Computed values

trigonal InGeS3 (P-31m, no. 162)
functional: r2SCAN + spin-orbit coupling
ratio of electrical conductivity to relaxation time at 900 K without doping: 0.0011 ×10¹⁸ per Ω m s

FeTaO4 (P2/c), at 300 K
functional: r2SCAN+U
cubic anharmonicity of the forces at classical thermal amplitudes as a percentage of the harmonic term: 14
4ph percentage of the scattering rate of heat-carrying modes: 4
coherences' conductivity κ_C as a percentage of total lattice thermal conductivity: 4